DFT results

crystal  space group  theory  cell volume V [Å³]  number of formula units Z
tetragonal RuPt₃  P4/nmm  DFT-r2SCAN  118.7  2